1. PbZn7O8 in P3m1: LAK electron band mass 0.63 m_e